Computed values

DFT-PBEsol run on 2H-ScCuO2 (P63/mmc), +0.75% uniaxial strain along [0001] finished: energy relative to the unstrained cell = 0.644 meV/atom, uniaxial stress, positive in tension = 2.316 GPa
r2SCAN + SOC run on NaVSe2 (No. 166) finished: magnetic anisotropy constant = 0.41 MJ/m³, magnetic anisotropy energy = 0.21 meV per magnetic atom, magnetic anisotropy field = 3.7 T, magnetic hardness parameter = 2.57, bound on the energy product = 15 kJ/m³, spin magnetisation = 0.28 T
r2SCAN+rVV10 run on BiIn4Te3 (No. 166) finished: formation energy = -0.30 eV per atom
DFT (r2SCAN) run on SrLa2Bi2O2 (I4/mmm) finished: contrast of the reflectance between polarisations at 633 nm = 44 points, redness a* less yellowness b* = 22